Calculated properties

RbAl2F7 in P2/m by r2SCAN shifted to the HSE06 gap → refractive index at 589 nm (at 45° from c) 1.36, refractive index at 589 nm (along b) 1.37, refractive index at 589 nm (at 33° from a) 1.37
tetragonal NaIn₄Se₅ in I4/m, No. 87 by DFT-r2SCAN → formation energy -0.73 eV/atom
orthorhombic Ba₂Ni₃N₂ in Aea2, No. 41 by DFT-r2SCAN → volume 19.3 Å³/atom
monoclinic La₃NiGa₃ in C2/m, No. 12 by DFT-r2SCAN (remark: elastically unstable) → elastic constant (C46) 12.6 GPa
CoCu2Ga2 in I4/mmm, (105) surface by DFT-r2SCAN → work function 4.74 eV
Hf3IrGa3 in Cmcm by DFT-r2SCAN → resistivity times mean free path along worst axis 30.2 ×10⁻¹⁶ Ω m²
TaB₂ (10-11)/Y₂SiO₅ (20-1) stack by r2SCAN+rVV10 (remark: this method failed a lab check: work of separation) → work of separation 0.92 J/m²
orthorhombic MnFeGe in Pmmn, No. 59, (010)-oriented surface, 9.4 Å thick film by mBEEF → magnetic moment 2.03 μB/atom
cubic BaTaO₃ in Pm-3m, No. 221 by DFT-r2SCAN → formation energy -3.14 eV/atom
chalcopyrite copper gallium sulfide in I-42d, No. 122, (101)-oriented surface, top layer Cu, then S and Cu, from the bulk band edges by DFT-r2SCAN → surface ionization energy 5.21 eV
monoclinic CeY₂In₃Te₆ in C2/m, No. 12 by r2SCAN+rVV10 → other spins edge below the valence band top 0.20 eV, other spins edge above the conduction band bottom 0.09 eV
YScNi2Ga2 in P-3m1 by DFT-r2SCAN → bulk modulus 104 GPa
orthorhombic TlLa₂AgS₄ in Cmcm, No. 63 by r2SCAN+rVV10 → distance to the next valence band 0.04 eV
rhombohedral GST124 in R3m, No. 160, substitutional nitrogen impurity at the tellurium site (NTe), crystallographic site 3a located at 0, 0, 0.11 by DFT-HSE06 → transition level above valence band (0/-1) 0.00 eV, transition level below conduction band (0/-1) 0.40 eV
triclinic gadolinium pyrosilicate in P-1, No. 2, T = 600 K by DFT-r2SCAN → frequency below which heat is carried (50%) 67 cm-1, frequency below which heat is carried (90%) 361 cm-1
orthorhombic Ba₂SrTe₃ in Immm, No. 71 by r2SCAN+rVV10 shifted to the HSE06 gap → calculated onset above band gap 0.46 eV, onset of direct absorption at 10 per μm 2.99 eV, direct absorption at 589 nm 0.00 per μm, efficiency of an ideal solar cell 0.5 μm thick by direct absorption 6.0 %
triclinic BeZr₄Ta₂Br₁₂ in P-1, No. 2, (101)-oriented surface by r2SCAN+rVV10 → surface energy 0.24 J/m2
rhombohedral Tl₄Dy₃ScS₈ in R-3m, No. 166 by r2SCAN+rVV10 → formation energy -1.70 eV/atom
hexagonal CaYPd₄Sn₂ in P-6m2, No. 187 by DFT-r2SCAN → field gradient Vzz (Ca) -1.82 ×10²¹ V/m², field gradient's asymmetry (Ca) 0.00, quadrupole coupling size (Ca) 1.80 MHz, highest NQR line (Ca) 0.385 MHz, field gradient Vzz (Y) -4.41 ×10²¹ V/m², field gradient's asymmetry (Y) 0.00
Cs3Sc8Zr4O8N8 in R-3m by r2SCAN+rVV10 → formation energy -2.65 eV/atom
Ba3Ga3TaSi2O14 in P321 by DFT-r2SCAN → electron effective mass 0.70 m_e
rhombohedral Ti₃N₂F₂ in R-3m, No. 166 by DFT-r2SCAN → density 4.60 g/cm³, cohesive energy 6.07 eV/atom, states at Fermi level 0.425 per eV per atom
orthorhombic Sr₂CuRhO₅ in Cmc2₁, No. 36 by r2SCAN+U → energy above hull 95 meV/atom, density 6.01 g/cm³
MgCd2S3 in Imm2 by DFT-r2SCAN → largest Pockels coefficient 2.82 pm/V, largest n3r 29.7 pm/V, largest n3r over the permittivity along the field 3.72 pm/V
cubic CuNbF₆ in Fm-3m, No. 225, p-type carriers by HSE06 + spin-orbit coupling → Seebeck coefficient at 900 K (doping 1e+18 per cm³) 884 μV/K, Seebeck coefficient at 900 K (doping 1e+19 per cm³) 686 μV/K, Seebeck coefficient at 900 K (doping 1e+20 per cm³) 488 μV/K, Seebeck coefficient at 900 K (doping 1e+21 per cm³) 287 μV/K
orthorhombic Pd₂RhTe₂ in Ibam, No. 72 by DFT-r2SCAN → formation energy -0.38 eV/atom
stannite copper cobalt tin sulfide by DFT-PBE → calculated least direct gap 0.16 eV
tetragonal MoNi₉Ge₂ in P4/mmm, No. 123 by DFT-r2SCAN → resistivity times mean free path along worst axis 30.8 ×10⁻¹⁶ Ω m²
MgZrPd6 in P4/mmm by DFT-r2SCAN → quadrupole coupling size (Zr) 11.3 MHz, highest NQR line (Zr) 3.39 MHz
trigonal La₂Al₃LuO₉ in P3m1, No. 156 by DFT-HSE06 → calculated smallest direct gap 4.517 eV
La3AgSnS7 in P63 by DFT-r2SCAN → field gradient Vzz (Sn) -4.08 ×10²¹ V/m², field gradient's asymmetry (Sn) 0.00
monoclinic LiNpCl₅ in C2/c, No. 15 by r2SCAN+rVV10 → energy above hull 47 meV/atom, cohesive energy 4.00 eV/atom, density 3.46 g/cm³, formation energy with spin-orbit coupling -2.123 eV/atom